When InGa7PAs7 [Cm] is calculated with PBE, the unit cell volume is 770.0 Å³ and the number of atoms in the cell is 32.

When monoclinic TiNiAl5 [Cm, monoclinic] is calculated with HSE06, the unit cell volume (Z = 2) is 213.9 Å³.